- Sc4Rh7Ge6 (Im-3m): the RPA on a reaction (on r2SCAN's orbitals) RPA energy released on N2 uptake 3.74 eV per molecule